Computed values

1. MgCd2S3 (Imm2), S on Cd's site, in the growth that favours it most: r²SCAN with HSE06 band edges formation energy with Fermi level at valence band top (charge +3) 1.45 eV, formation energy with Fermi level at valence band top (charge +2) 1.08 eV, formation energy with Fermi level at valence band top (charge +1) 1.34 eV, formation energy with Fermi level at valence band top (charge 0) 2.14 eV, formation energy with Fermi level at valence band top (charge -1) 4.07 eV, formation energy with Fermi level at valence band top (charge -2) 6.38 eV
2. La2GaGe2 (C2/m, #12): r²SCAN reflectance (450 nm) 48 %, reflectance (550 nm) 50 %, reflectance (633 nm) 48 %, reflectance (650 nm) 48 %
3. SrCaNi(PO4)2 (P-1, #2): r²SCAN+U energy above hull 22 meV/atom, density 3.86 g/cm³
4. BaSb2As (C2/m, #12): HSE06 theoretical band gap 0.00 eV
5. Gd3YO6 (Cmc21): r²SCAN electron effective mass 4.00 m_e
6. AlB4N4P (R3m), +2.4% shear strain between [11-20] and [1-100]: r²SCAN density of states within about 0.2 eV of the Fermi level 0.020 states/eV per atom, energy relative to the unstrained cell 2.416 meV/atom, shear stress 4.128 GPa
7. Cd4MnSe4Te (I-4, #82), neutral Te on the Se site (Te_{Se}), periodic cell with 30 atoms: r²SCAN net spin moment of the cell 15 μB, largest spin moment on one atom 4.441 μB
8. Sc3IrC4 (C2/m), electrons: r²SCAN + SOC (remark: The undoped crystal's own electrons and holes change the coefficient by 10 μV/K or more up to 10²¹ per cm³ at 300 K, up to 10²¹ at 600 K and up to 10²¹ at 900 K, and the second set's often at heavier doping and lower temperature too. Those values, of which some even have their sign reversed, hang on the overlap, and on giving electrons and holes the same relaxation time. r2SCAN can close a real gap) highest power factor over relaxation time (300 K) 2.6 ×10¹⁰ W/(m K² s), highest power factor over relaxation time (600 K) 1.9 ×10¹⁰ W/(m K² s), highest power factor over relaxation time (900 K) 0.38 ×10¹⁰ W/(m K² s)
9. Hg3GeTe2F6 (P-3m1, #164): r²SCAN+rVV10 electrons per atom (filled shells, Te 5s) 1.9, band centre from the valence band top (filled shells, Te 5s) -10.24 eV, electrons per atom (filled shells, Te 5p) 4.3, band centre from the valence band top (filled shells, Te 5p) -1.56 eV, electrons per atom (filled shells, F 2p) 5.7, band centre from the valence band top (filled shells, F 2p) -2.48 eV
10. Ag2HgSnTe2S2 (C2, #5), H interstitial (H_{i}): HSE06 transition level above valence band (+1/0) 0.65 eV, transition level below conduction band (+1/0) 0.00 eV
11. ScMg2Ir (Cmcm, #63): r²SCAN states at the Fermi level 0.47 per eV per atom
12. NaZnSeH (R-3m): PET-OMAD-S (machine-learned potential) volume 18.1 Å³/atom